First-principles data

Crystal	Space group	Case	Method	Remark	Result
TlRaIO₆	P312	T/K = 300	r2SCAN	-	median mean free path of heat-carrying phonons 18 nm; median speed of heat-carrying phonons 1.9 km s⁻¹; median relaxation time of heat-carrying phonons 9.3 ps
Pb2CdSnTe4	P4mm	-2.4% biaxial strain in the (110) plane	PBEsol	-	softest optical mode frequency at q = 0 (negative if unstable) -35.12 cm^-1
AuPS₂	Pm	-	r2SCAN	signs depend on the cell's orientation	d13 (SHG) 21.1 pm/V; d11 (SHG) -19.8 pm/V; d32 (SHG) 10.6 pm/V; d12 (SHG) 5.73 pm/V; d31 (SHG) 0.73 pm/V; d33 (SHG) -0.53 pm/V
ZrMo₂O₆	P2₁/c	-	r2SCAN	-	density 6.05 g/cm3; energy relative to competing phases 27 meV per atom; E_coh 6.40 eV/atom; DOS(EF) 0.11 per eV per atom
Al₂SSe₂	Imm2	-	r2SCAN	-	harmonic average of the effective mass of holes over crystal directions 1.257 m_e
Ca₃Ni₄Zn₂	C2/m	-	r2SCAN	-	stiffness matrix element C44 40.9 GPa; stiffness matrix element C55 23.5 GPa; stiffness matrix element C66 24.8 GPa; stiffness matrix element C15 -8.6 GPa; stiffness matrix element C25 7.8 GPa; stiffness matrix element C35 11.7 GPa
NbWMo2Se8	Imm2	neutral Se vacancy (site 1 of 4), 24-atom cell	r2SCAN+rVV10	-	mean radial shift ⟨Δr⟩ of the defect's first neighbours (negative if inward) -0.121 Å; largest displacement of a host atom 0.157 Å
Zn₃GaAlSe₆	R3	Ni_Zn, growth conditions giving the lowest defect formation energy	r2SCAN with HSE06 band edges	-	E_form at the VBM (q = +1) 0.15 eV; E_form at the VBM (q = 0) 0.43 eV; E_form at the VBM (q = -1) 2.25 eV; E_form at the VBM (q = -2) 5.29 eV